Simulation summary

AcPd2Bi2 (P21/m) by the Boltzmann equation for a metal (r²SCAN, scaled by Ziman's formula, with PBEsol's spin-orbit correction) → phonon contribution to the resistivity at 77 K from Ziman's formula with the r2SCAN functional and any spin-orbit coupling (SOC) correction 17.26 micro-ohm cm
HgZn5S4Te2 (R3, no. 146) by DFT-LDA → theoretical energy gap 0.6 eV
LaRhO3 (Imma, no. 74) by r²SCAN shifted to the HSE06 gap → n(0) 2.70, high-frequency dielectric constant 7.31, index of refraction at 589 nm 3.07, long-wavelength birefringence 0.098, refractive-index anisotropy at 589 nm 0.182, direct optical absorption onset E_onset at 1 μm⁻¹ 2.38 eV
MoFePt2 (I4/mmm, no. 139) by DFT (r2SCAN) → 450 nm reflectance 58 %, 550 nm reflectance 59 %, 633 nm reflectance 59 %, 650 nm reflectance 59 %